DFT results

Task: estimate the HSE06 result for a complex of Hf-site Al and Hf-site Ta in hafnia [Pca21, orthorhombic] (remark: some electrons of Al_Hf–Ta_Hf(-8) may be the host's own; Al_Hf–Ta_Hf(-8) may not be converged).
Answer: net spin moment (charge -8) 0 μB

Task: estimate the HSE06 result for a complex of a substitutional Au atom and a Fe interstitial defect in diamond cubic silicon.
Answer: net spin moment (charge +1) 2 μB